First-principles data

L12 Cu3Au by r²SCAN -> calculated density 12.36 g/cm³, decomposition energy ΔEd (compound minus competing phases) -10 meV atom⁻¹, energy of cohesion 3.82 eV/atom, DOS at EF 0.26 per eV per atom
ordered MgIn0.5Ga0.5 in P4/mmm by LDA -> D(E) averaged from about 0.4 eV below to about 0.4 eV above EF 0.388 states/eV per atom
ordered MgZr0.5Ti0.5O3 in R3, (1+1) SL by PBEsol -> ΔHf -3.1 eV/atom
MgPd2Ga in P63/mmc by r²SCAN -> D(E) averaged from about 0.4 eV below to about 0.4 eV above EF 0.377 states/eV per atom
CuInSnSe4 (copper indium tin selenide) in I-4, point defect Ag_i by a hydrogen-like model (on r2SCAN's band mass) (remark: a hydrogen-like estimate) -> donor ionisation energy (EC − ED) 0.01 eV, depth ΔE of the deepest defect level from the closer of Ec and Ev 0.01 eV
La-Ru-Au compound La8RuAu2 in C2/m by r²SCAN -> Fermi-level density of states 0.97 per eV per atom
SrSiO3 in P-1, (011) surface, ending in O over Sr, from the bulk band edges by r²SCAN -> surface electron affinity χ 1.3 eV
Hg2TiV2S6 in C2/m by r2SCAN+rVV10 -> ΔHf -0.9 eV/atom